Simulation summary

* Ti6Pd5Sn (Immm): r²SCAN 3d orbital population per Ti atom (occupied states) 2.9, EF-referenced center of mass of the occupied Ti 3d partial DOS -1.72 eV, 4d orbital population per Pd atom (occupied states) 9.2, EF-referenced center of mass of the occupied Pd 4d partial DOS -3.76 eV, 5s orbital population per Sn atom (occupied states) 1.4, EF-referenced center of mass of the occupied Sn 5s partial DOS -8.35 eV
* tetragonal Sc₅Au₄Sn (P4/mmm, tetragonal): r²SCAN real part of the dielectric function at 633 nm -2.8, imaginary part of the dielectric function at 633 nm 11
* tetragonal CaScAl₂ (P4/mmm, tetragonal): r²SCAN ratio of absorption cross-section to particle volume for a small sphere suspended in water at wavelengths of 400 to 700 nm 14 μm²/μm³, ratio of absorption cross-section to particle volume for a small sphere suspended in water at wavelengths of 700 to 1350 nm 5.0 μm²/μm³
* Ti6P2O (C2/m): r²SCAN elastic stiffness C46 6.4 GPa
* CaMg2TeO6 (R3): r²SCAN energy above the hull (EAH) 49 meV/atom, cohesive energy (E_coh) 4.88 eV per atom, crystal density 4.45 g/cm³, SOC-corrected formation energy -2.387 eV per atom
* U3O6S2 (Amm2): r2SCAN+U shifted to the HSE06 gap calculated onset–gap separation (E_onset − E_gap) 0.06 eV, direct absorption edge (α = 10 μm⁻¹) 1.80 eV, linear absorption coefficient (direct transitions, 589 nm) 26 per μm, ideal solar cell efficiency for a 0.5 μm thick absorber with direct absorption only 30.2 %
* tetragonal YNi₂GeSb (I4mm, tetragonal): vdW-DF3-opt1 atomic volume 17.4 Å³ per atom
* tetragonal AgAl₃ (P4/nmm, tetragonal), (110) facet, slab thickness = 10.2 Å: DFT-LDA (remark: doubtful: it includes the strain energy of another functional's geometry) surface formation energy 1.16 J/m²